crystal, space group, functional, result
K2LuTlI6, R3, r2SCAN, formation energy -1.59 eV/atom
Ba2NiTeO6, R-3m, r2SCAN+U, field gradient Vzz (Ni) 0.47 ×10²¹ V/m²; field gradient's asymmetry (Ni) 0.00; quadrupole coupling size (Ni) 1.86 MHz; highest NQR line (Ni) 0.928 MHz
Rb3In3BiSb2, P4/nmm, r2SCAN+rVV10, ratio of the second-greatest to the greatest of the three principal plasma energies 1; share of sunlight that a flat surface absorbs 58 %; transmittance of daylight through a film 10 nm thick 38 %; plasmonic quality −ε1/ε2 at 1550 nm 2.73; reflectance at 1550 nm 67 %; contrast of the reflectance between polarisations at 1550 nm 67 points
Na4Li2SnO5, I4mm, r2SCAN, electron effective mass 0.45 m_e